| Crystal | Space group | Theory | Formation energy [eV/atom] |
|---|---|---|---|
| CuCr3O8 | C2/m | r2SCAN+U | -1.7 |
| Y2CrMoCSi2 | Cm | HSE06 | -0.5 |